Within r2SCAN+rVV10 with HSE06 band edges, a substitutional iron impurity at the magnesium site (Fe_Mg) in BaMg₂Bi₂ (space group P-3m1) (at the defect's most favorable μ limit) is found to have a formation energy in the +1 charge state with the Fermi level at the valence band maximum of 1.34 eV, a formation energy in the 0 charge state with the Fermi level at the valence band maximum of 1.56 eV and a formation energy in the -1 charge state with the Fermi level at the valence band maximum of 2.42 eV.